{"compound": "amorphous Al2O3-ZnO-SiO2 (molar ratio 39.9:51.7:8.4)", "method": "r²SCAN+rVV10", "remark": "a learned potential made the glass", "mass density ρ_m [g cm⁻³]": 3.846, "E [GPa]": 122.170, "average cation coordination": 4.348, "average bond length [Å]": 1.858, "energy of formation from the elements [eV per atom]": -2.667}